According to DFT-r2SCAN, Ce<sub>4</sub>CuIn<sub>3</sub> in P4/mmm, #123 has a cell volume V of 196.8 Å³ and a number of formula units Z of 1. According to DFT (LDA), Ti<sub>3</sub>NbC<sub>2</sub> in R-3m, #166 has a unit-cell volume (hexagonal axes, Z = 6) of 460.1 Å³ and a volume per atom of 12.78 Å³. According to DFT-HSE06, Cs<sub>2</sub>Li<sub>2</sub>SeS in Pmma, #51 has a cell volume of 333.4 Å³, a number of atoms in the cell of 12 and a volume per atom of 27.78 Å³. At the DFT-r2SCAN level, TlGaP<sub>4</sub>O<sub>12</sub> in C2/m, #12 shows a unit-cell volume (72 atoms) of 1058 Å³. According to PBE+U, Mn<sub>2</sub>S<sub>3</sub>O<sub>9</sub> in P6<sub>3</sub>/m, #176 has a unit-cell volume (28 atoms) of 437.4 Å³. At the DFT-PBEsol level, Nb2O5 in Pnma shows a cell volume V (Z = 4) of 388.8 Å³. At the WC level, NaICl<sub>2</sub> in C2/c, #15 shows a cell volume V (Z = 4) of 483.7 Å³. At the PET-OMat-S (machine-learned potential) level, BaWFeP2 in I-4m2 shows a volume of the unit cell (Z = 2) of 200.3 Å³. According to DFT-HSE06, Ta2Nb3C2N3 in P-6m2 has a cell volume of 109.3 Å³ and a number of formula units Z of 1. According to DFT-r2SCAN, LaIr7 in Fm-3m has a unit cell volume of 501.4 Å³ and a number of atoms in the cell of 32. According to DFT-PBEsol, Fe<sub>7</sub>Si in I4/mmm, #139 has a conventional cell volume (16 atoms) of 171.8 Å³. At the SevenNet-l3i5 (machine-learned potential) level, Zr<sub>2</sub>TiMg<sub>3</sub> in P4/mmm, #123 (remark: doubtful: it relaxed to a cell whose proportions differ from the given one's by over 8%) shows a cell volume V (Z = 1) of 125.6 Å³.